Cr2MgSe4 (space group Fd-3m, cubic), element: Cr by r²SCAN+U+V (U and V by linear response) → highest r2SCAN+U+V on-site magnetic moment 3.30 μ_B